Task: estimate the r2SCAN+rVV10 result for Sn3Te2S (space group C2/c).
Answer: solar absorptivity of the opaque material 37 %, light transmittance τv of a 10 nm layer 9 %, hyperbolic spectral bandwidth Δ(ħω) 0.00 eV and average interband ε₂ between 800 and 2500 nm 28

Q: What does DFT (r2SCAN) give for zinc germanium diarsenide (ZnGeAs2) (space group P-4m2)?
A: The solar absorptivity of the opaque material is 65 %, the light transmittance τv of a 10 nm layer is 49 %, the hyperbolic spectral bandwidth Δ(ħω) is 0.00 eV and the average interband ε₂ between 800 and 2500 nm is 5.3.

Task: estimate the DFT (r2SCAN) result for LaAu4Sb (space group F-43m).
Answer: solar absorptivity of the opaque material 40 %, light transmittance τv of a 10 nm layer 15 % and average interband ε₂ between 800 and 2500 nm 41

Task: estimate the r2SCAN+rVV10 result for Ba4SnTeBr2 (space group P2/m).
Answer: solar absorptivity of the opaque material 76 %, light transmittance τv of a 10 nm layer 65 %, hyperbolic spectral bandwidth Δ(ħω) 0.00 eV and average interband ε₂ between 800 and 2500 nm 5.1